Simulation summary

LaRh3B2 (space group P6/mmm)
functional: r2SCAN
formation energy from the elements: -0.72 eV atom⁻¹

BiGeTe3 (space group P-31m, trigonal), (11-26) surface plane, terminated by Te (out of BiGeTe3), with Ge0.5Te1.5 (out of BiGeTe3), BiGe0.5Te1.5 (out of BiGeTe3), BiGeTe2 (out of BiGeTe3) and BiGeTe3 beneath, from the bulk band edges
functional: r2SCAN+rVV10
conduction band minimum below the vacuum level: 4.48 eV